DFT results

crystal	space group	functional	result
Ti3Ni2Ga	P4/mmm	DFT (r2SCAN)	unit cell volume 84.66 Å³; number of atoms in the cell 6
RbK3N4F2	Cm	DFT (r2SCAN)	unit cell volume 381.9 Å³; number of formula units Z 2
HgSe3Te3Zn5	P3m1, No. 156	DFT (r2SCAN)	unit cell volume (12 atoms) 320.8 Å³
AsSb2Y3	P-3m1, No. 164	r2SCAN+rVV10	unit cell volume 166.5 Å³; number of atoms in the cell 6; volume per atom 27.75 Å³
Gd3Ni6Al2 intermetallic	Im-3m, No. 229	PBE+U	volume of the conventional unit cell (44 atoms) 722.0 Å³
GePb2Te3	C2/m, No. 12	PET-OMAD-S (machine-learned potential)	unit cell volume 370.2 Å³; number of formula units Z 2
RuAl3 intermetallic	I4/mmm, No. 139	DFT (r2SCAN)	volume of the conventional unit cell (8 atoms) 113.3 Å³
Pb2ZnSeS2	C2/c	hybrid DFT (HSE06)	conventional cell volume 589.6 Å³; number of formula units Z 4
strontium tin oxide (SrSnO3)	R-3, No. 148	LAK	unit-cell volume (hexagonal axes, Z = 6) 450.0 Å³
Mg4Zr4Cu3AgIn4	P-43m	PET-OMAD-S (machine-learned potential)	unit cell volume 302.4 Å³; number of atoms in the cell 16; volume per atom 18.90 Å³
CLiNO	R3m, No. 160	DFT (r2SCAN)	unit cell volume (hexagonal axes, 12 atoms) 129.2 Å³; volume per atom 10.77 Å³
C6H6IP	P21/m	r2SCAN+D3(BJ)	unit-cell volume 375.0 Å³; number of atoms in the cell 28; volume per atom 13.39 Å³